DFT results

Calculations on HfFeCo2B (space group P4/mmm, tetragonal) with r2SCAN yield a spectral reflectance R(λ) at 450 nm of 53 %, a spectral reflectance R(λ) at 550 nm of 51 %, a spectral reflectance R(λ) at 633 nm of 49 % and a spectral reflectance R(λ) at 650 nm of 50 %.
With r2SCAN, we obtain for Zr6PtSe2 (space group P-62m, hexagonal) a spectral reflectance R(λ) at 450 nm of 54 %, a spectral reflectance R(λ) at 550 nm of 60 %, a spectral reflectance R(λ) at 633 nm of 58 % and a spectral reflectance R(λ) at 650 nm of 59 %.
With r2SCAN, we obtain for Sr2CoPdN (space group P4/mmm, tetragonal) a spectral reflectance R(λ) at 450 nm of 47 %, a spectral reflectance R(λ) at 550 nm of 45 %, a spectral reflectance R(λ) at 633 nm of 48 % and a spectral reflectance R(λ) at 650 nm of 48 %.
With r2SCAN, we obtain for Hf4TiC5 (space group I4/m, tetragonal) a spectral reflectance R(λ) at 450 nm of 40 %, a spectral reflectance R(λ) at 550 nm of 43 %, a spectral reflectance R(λ) at 633 nm of 45 % and a spectral reflectance R(λ) at 650 nm of 46 %.
With r2SCAN, we obtain for Co (space group Im-3m, cubic) a spectral reflectance R(λ) at 450 nm of 55 %, a spectral reflectance R(λ) at 550 nm of 44 %, a spectral reflectance R(λ) at 633 nm of 41 % and a spectral reflectance R(λ) at 650 nm of 54 %.
With r2SCAN, we obtain for Zn2Ga2Sn (space group I4/mmm, tetragonal) a spectral reflectance R(λ) at 450 nm of 83 %, a spectral reflectance R(λ) at 550 nm of 84 %, a spectral reflectance R(λ) at 633 nm of 83 % and a spectral reflectance R(λ) at 650 nm of 83 %.
Calculations on Y6Zn5Al (space group Cmmm, orthorhombic) with r2SCAN yield a spectral reflectance R(λ) at 450 nm of 52 %, a spectral reflectance R(λ) at 550 nm of 51 %, a spectral reflectance R(λ) at 633 nm of 51 % and a spectral reflectance R(λ) at 650 nm of 51 %.
Calculations on Sc4GeTe2S (space group P2/m, monoclinic) with r2SCAN yield a spectral reflectance R(λ) at 450 nm of 33 %, a spectral reflectance R(λ) at 550 nm of 36 %, a spectral reflectance R(λ) at 633 nm of 39 % and a spectral reflectance R(λ) at 650 nm of 40 %.
Calculations on LaRh2PtB (space group P4/mmm) with r2SCAN yield a spectral reflectance R(λ) at 450 nm of 50 %, a spectral reflectance R(λ) at 550 nm of 53 %, a spectral reflectance R(λ) at 633 nm of 55 % and a spectral reflectance R(λ) at 650 nm of 55 %.
With r2SCAN, we obtain for Zr2Al3 (space group Fdd2, orthorhombic) a spectral reflectance R(λ) at 450 nm of 49 %, a spectral reflectance R(λ) at 550 nm of 50 %, a spectral reflectance R(λ) at 633 nm of 52 % and a spectral reflectance R(λ) at 650 nm of 52 %.
Calculations on LaIrPN (space group P4/nmm) with r2SCAN yield a spectral reflectance R(λ) at 450 nm of 29 %, a spectral reflectance R(λ) at 550 nm of 36 %, a spectral reflectance R(λ) at 633 nm of 40 % and a spectral reflectance R(λ) at 650 nm of 41 %.
With r2SCAN, we obtain for Sc3ZrGa12 (space group P4/mmm, tetragonal) a spectral reflectance R(λ) at 450 nm of 68 %, a spectral reflectance R(λ) at 550 nm of 65 %, a spectral reflectance R(λ) at 633 nm of 64 % and a spectral reflectance R(λ) at 650 nm of 64 %.
Calculations on Sr2AuGe (space group P2_1/m, monoclinic) with r2SCAN yield a spectral reflectance R(λ) at 450 nm of 38 %, a spectral reflectance R(λ) at 550 nm of 47 %, a spectral reflectance R(λ) at 633 nm of 55 % and a spectral reflectance R(λ) at 650 nm of 55 %.
Calculations on Hf3NiIr2GaAl2 (space group Amm2) with r2SCAN yield a spectral reflectance R(λ) at 450 nm of 50 %, a spectral reflectance R(λ) at 550 nm of 47 %, a spectral reflectance R(λ) at 633 nm of 54 % and a spectral reflectance R(λ) at 650 nm of 55 %.
Calculations on Ti3Zn2Al4 (space group C2/m, monoclinic) with r2SCAN yield a spectral reflectance R(λ) at 450 nm of 40 %, a spectral reflectance R(λ) at 550 nm of 43 %, a spectral reflectance R(λ) at 633 nm of 44 % and a spectral reflectance R(λ) at 650 nm of 45 %.
Calculations on CaMg4Rh2 (space group P4_2/mnm, tetragonal) with r2SCAN yield a spectral reflectance R(λ) at 450 nm of 58 %, a spectral reflectance R(λ) at 550 nm of 63 %, a spectral reflectance R(λ) at 633 nm of 65 % and a spectral reflectance R(λ) at 650 nm of 65 %.
With r2SCAN, we obtain for NbGaSi (space group Cmcm, orthorhombic) a spectral reflectance R(λ) at 450 nm of 49 %, a spectral reflectance R(λ) at 550 nm of 51 %, a spectral reflectance R(λ) at 633 nm of 48 % and a spectral reflectance R(λ) at 650 nm of 48 %.
Calculations on Rh18Zn11B8 (space group P4/mbm, tetragonal) with r2SCAN yield a spectral reflectance R(λ) at 450 nm of 47 %, a spectral reflectance R(λ) at 550 nm of 49 %, a spectral reflectance R(λ) at 633 nm of 51 % and a spectral reflectance R(λ) at 650 nm of 52 %.
Calculations on TiAgAl2 (space group P4/mmm, tetragonal) with r2SCAN yield a spectral reflectance R(λ) at 450 nm of 43 %, a spectral reflectance R(λ) at 550 nm of 48 %, a spectral reflectance R(λ) at 633 nm of 45 % and a spectral reflectance R(λ) at 650 nm of 45 %.
Calculations on SrPt12B6 (space group R-3m, rhombohedral) with r2SCAN yield a spectral reflectance R(λ) at 450 nm of 48 %, a spectral reflectance R(λ) at 550 nm of 52 %, a spectral reflectance R(λ) at 633 nm of 52 % and a spectral reflectance R(λ) at 650 nm of 53 %.
With r2SCAN, we obtain for MgPd5Zn4 (space group P4/mmm, tetragonal) a spectral reflectance R(λ) at 450 nm of 49 %, a spectral reflectance R(λ) at 550 nm of 56 %, a spectral reflectance R(λ) at 633 nm of 64 % and a spectral reflectance R(λ) at 650 nm of 65 %.
Calculations on ScZrGa (space group P63/mmc) with r2SCAN yield a spectral reflectance R(λ) at 450 nm of 47 %, a spectral reflectance R(λ) at 550 nm of 45 %, a spectral reflectance R(λ) at 633 nm of 50 % and a spectral reflectance R(λ) at 650 nm of 50 %.
Calculations on CsUSeS (space group R3m, rhombohedral) with r2SCAN+rVV10 yield a spectral reflectance R(λ) at 450 nm of 16 %, a spectral reflectance R(λ) at 550 nm of 12 %, a spectral reflectance R(λ) at 633 nm of 11 % and a spectral reflectance R(λ) at 650 nm of 11 %.
With r2SCAN, we obtain for La2Ni3IrGa4 (space group P-4m2, tetragonal) a spectral reflectance R(λ) at 450 nm of 51 %, a spectral reflectance R(λ) at 550 nm of 60 %, a spectral reflectance R(λ) at 633 nm of 57 % and a spectral reflectance R(λ) at 650 nm of 57 %.